Computed values

When ordered Ga0.5Al0.5BN2 [Amm2, #38] is calculated with DD-PBE0, the calculated band gap is 4.73 eV.
When TlInP2Se6 [P-1] is calculated with r2SCAN+rVV10, the C45 is 2.9 GPa, the C46 is 1.2 GPa and the C56 is -1.3 GPa.
We ran r2SCAN with HSE06 band edges on crystalline AuPt on amorphous HfO2 with 4.5 O/nm² between them (remark: a learned potential made the glass; doubtful) and found that its φBp is 1.596 eV.
We ran r2SCAN on AuYP2 [P4/nmm, #129] and found that its Fermi-level DOS including spin-orbit effects is 0.22 per eV per atom.
When p-type carriers in TiNaCsO3 [Cmcm, #63] is calculated with r2SCAN with spin–orbit coupling, the Seebeck coefficient at 300 K and a carrier concentration of 1e+18 cm⁻³ is 720 uV/K, the Seebeck coefficient at 300 K and a carrier concentration of 1e+19 cm⁻³ is 522 uV/K, the Seebeck coefficient at 300 K and a carrier concentration of 1e+20 cm⁻³ is 324 uV/K and the Seebeck coefficient at 300 K and a carrier concentration of 1e+21 cm⁻³ is 129 uV/K.
We ran r2SCANh on SnAu2K2S4 [P-1, #2] and found that its calculated band gap is 2.73 eV. In experiments on it, the band gap is 2.78 eV.
When Pd2LuSi2 [I4/mmm, #139] is calculated with r2SCAN, the mean atoms-in-molecules (AIM) charge on Lu is 1.75 e, the mean atoms-in-molecules (AIM) charge on Pd is -0.85 e and the mean atoms-in-molecules (AIM) charge on Si is -0.02 e.
When Sn2InBr5 [I4/mcm, #140] is calculated with r2SCAN+rVV10, the total magnetic moment per atom is 0.00 Bohr magnetons per atom.
We ran r2SCAN on Au8Zn2Al3 [Cmmm] and found that its interband ε2 at 0.5 eV is 110, its interband ε2 at 0.75 eV is 75, its interband ε2 at 1 eV is 60, its interband ε2 at 1.25 eV is 37, its interband ε2 at 1.5 eV is 22 and its interband ε2 at 2 eV is 12.
We ran r2SCAN on PuCsSbO6 [Imma, #74] and found that its separation of the two highest valence bands in the VBM spin channel is 0.61 eV.
When FeTi4P6O24 [P-1, #2] (at 600 K) is calculated with r2SCAN+U, the median mean free path of heat-carrying phonons is 2.9 nm, the median group velocity of heat-carrying phonons is 2.8 km/s and the κ-weighted median phonon relaxation time is 1.1 ps.
When SnMgAg2S4 [P-42m, #111] is calculated with r2SCAN, the E_above_hull is 22 meV per atom, the E_coh is 3.47 eV atom⁻¹, the crystal density is 4.24 g/cm^3 and the formation enthalpy with spin-orbit coupling is -0.647 eV atom⁻¹.
When SnNi2BaSb [P4/nmm, #129] is calculated with r2SCAN, the C_abs/V of a small sphere in water (400–700 nm) is 22 μm²/μm³ and the C_abs/V of a small sphere in water (700–1350 nm) is 9.1 μm²/μm³.
We ran r2SCAN shifted to the HSE06 gap on HgTeF6 [P-31c] and found that its refractive index for 589 nm light polarised normal to the c axis is 1.87 and its n (E ∥ c, λ = 589 nm) is 1.94.
We ran LDA+SOC on CuBiSeO [P4/nmm, #129] (at 3 GPa) (remark: doubtful: the gap is so narrow that the bands may be crossed or inverted) and found that its calculated Eg (direct) is 0.114 eV.
We ran r2SCAN on CuPt4Mg5 [P4/mmm, #123] and found that its C_abs/V of a small sphere in water (400–700 nm) is 19 μm²/μm³ and its C_abs/V of a small sphere in water (700–1350 nm) is 3.8 μm²/μm³.